Calculated properties

formula & symmetry & functional & remark & magnetic moment [μB per formula unit] \\
\hline
cubic RbNa2Bi & #225 & r²SCAN+rVV10 & - & 0.00 \\
tetragonal IrSi2 & #127 & r²SCAN & - & 0.00 \\
tetragonal Co3PdNi3 & #107 & PBEsol & another spin order may be lower & 7.21 \\
tetragonal K6NiC8 & #139 & r²SCAN+rVV10 & - & 0.00 \\
B2 sodium chloride & #221 & r²SCAN & - & 0.00 \\
Fe3PdPtNi & P3m1 & r²SCAN & another spin order may be lower & 10.23 \\
tetragonal Na2TlTaTe4 & #121 & HSEsol & - & 0.00 \\
monoclinic Li3V2O5 & #11 & r²SCAN+U & - & 0.00 \\
tetragonal Ba2PVO6 & #123 & PBE & another spin order may be lower & 1.68 \\
orthorhombic YCo2P2 & #69 & LDA & another spin order may be lower & 1.03 \\
monoclinic W3MoN6 & #4 & r²SCAN & - & 0.00 \\
orthorhombic CsBiO2 & #57 & r²SCAN & - & 0.00 \\
tetragonal NiSnSi2As4 & #121 & HSE06+D3 & - & 0.00 \\
orthorhombic BaGaSi5 & #62 & r²SCAN & - & 0.00 \\
trigonal MnWSb2 & #164 & LAK & another spin order may be lower & 1.65 \\
orthorhombic Na3CrO4 & #62 & r²SCAN+U & the magnetic order is undecided & 1.00 \\